Computed values

At the r2SCAN meta-GGA level, Hf2WTiSi4 (space group Pmm2) shows an average volume per atom of 16.3 Å^3/atom.
According to r2SCAN meta-GGA, Ac1 F1 O2 Pb1 (space group P21/m) has an average electron effective mass of 0.82 m_e.
At the r2SCAN+rVV10 with HSE06 band edges level, Te on Zn's site in wurtzite ZnTe (space group P63mc) shows a ZPL (h⁺ capture at q = -1) of 1.45 eV, a lattice relaxation energy for hole capture by the -1 charge state of 0.71 eV, a mean energy of the phonons coupled to hole capture by a centre of charge -1 of 9 meV, a lower limit of the Huang-Rhys parameter for hole capture at q = -1 of 76.2, a classical barrier for nonradiative hole capture in charge state -1 of 0.20 eV and a PL peak position for radiative hole capture by the -1 charge state of 0.75 eV.
At the r2SCAN+U level, B2 Ba1 Mn1 O6 (space group R-3) shows a calculated direct band gap of 2.42 eV.